Simulation summary

AMSET without the carriers' screening of phonons (r2SCAN's bands fitted to HSE06's, with spin-orbit coupling) gives CdGaSbS (Pmn21) (temperature: 900, bands: hse06, carriers: electrons, doping: 19) a Seebeck coefficient with 10¹⁹ electrons per cm³ at 900 K by AMSET of -173 μV/K.

AMSET without the carriers' screening of phonons (r2SCAN's bands fitted to HSE06's, with spin-orbit coupling) gives Au3InO6 (R-3m) (temperature: 900, bands: hse06, carriers: electrons, doping: 19) a Seebeck coefficient with 10¹⁹ electrons per cm³ at 900 K by AMSET of -564 μV/K, a peak power factor with electrons at 900 K by AMSET of 8.7 μW/(cm K²), a peak power factor with electrons at 900 K by AMSET along the best axis of 11.2 μW/(cm K²), a ratio of the best axis's peak power factor with electrons at 900 K by AMSET to the worst axis's at that doping of 2.9 and a peak figure of merit with electrons at 900 K for an assumed lattice of 0.62.